Simulation summary

Formula & Space group & Case & lab value & Theory & Result \\
\hline
cubic IrBe & No. 221 & (310) slab & - & DFT-r2SCAN & surface energy γ 2.71 J/m^2 \\
trigonal BeZn₂S₂Se & No. 156 & +1.5% isotropic strain within the (0001) plane & - & DFT-PBEsol & lowest optical-branch frequency at the BZ center (negative for an imaginary mode) 57.22 cm-1; κ_l,avg (300 K) 9.213 W/mK; phonon thermal conductivity κ_ph in the plane normal to c at 300 K 9.896 W/mK; lattice thermal conductivity parallel to c (300 K) 7.846 W/mK; direction-averaged lattice contribution to the thermal conductivity at 300 K with every element isotopically pure 9.557 W/mK \\
B2 NiGa & - & - & - & DFT (LDA) & mean density of states in a window of roughly ±0.2 eV centred on E_F 0.414 states/eV per atom; average v_F 7.466 10⁵ m/s \\
orthorhombic potassium dihydrogen orthovanadate & No. 19 & compare: mixture & - & DFT (LDA) & V_0 (LDA) 12.15 Å^3/atom; formation energy in the local density approximation -2.081 eV/atom \\
orthorhombic barium cuprate & No. 63 & - & - & r²SCAN+rVV10 & cell volume per atom 15.9 Å^3/atom \\
rhombohedral GaBP₂ & No. 160 & +3% isotropic strain within the (0001) plane & - & GW (G0W0 from PBEsol) & calculated bandgap 1.35 eV \\
cubic LiAl₂ & No. 227 & - & - & DFT-r2SCAN & width of the hyperbolic energy window 0.00 eV; chroma C* 6; perceptual lightness L* 87; a* value 1; b* 6; plasma energy (minimum over polarisation directions) 6.16 eV \\
Sr2AlBiO6 & Fm-3m & at 6 GPa & - & r²SCAN+D3(BJ) & calculated min. direct gap 1.346 eV \\
GaAlSe3 & R3c & - & - & DFT-PBEsol & calculated bandgap 0.00 eV \\
rhombohedral NiMnF₆ & No. 148 & transition: Curie & Curie-Weiss temperature 44 K (LiSbF6 type) & PBE force theorem & paramagnetic Curie temperature θ_p (force theorem) -105 K \\
cubic ordered Na₀.₇₅Li₀.₂₅Br & No. 221 & - & - & PBE+D3(BJ) & conduction-band effective mass 0.33 m_e \\
nitratine (nitrate of soda) & - & - & formation enthalpy -467 kJ/mol (298 K) & DFT-PBE & heat of formation -0.95 eV/atom \\
LuPd2Sb & Fm-3m & - & - & DFT-r2SCAN & heat of formation -0.87 eV/atom \\
NaCl-type strontium monosulfide & - & +1.5% biaxial (001) strain at constant perpendicular cell length & unstrained SrS (NaCl structure, Fm-3m): smallest direct gap 4.83 eV (2 K, at X) & GW (G0W0 from PBE) & calculated min. direct gap 4.462 eV \\
Pb3S2I2 & C2/m & - & - & rev-vdW-DF2 & cell volume per atom 32.4 Å^3/atom \\
SrMn2H6 & P6/mmm & double counting: fixed, kelvin: 600 & - & PBEsol+DMFT at 600 K with a fixed double counting & minimum of the magnetic-ion character at the VBM and at the CBM (DMFT, 0 if gapless or if the gap is set by a wide band) 0.0 % \\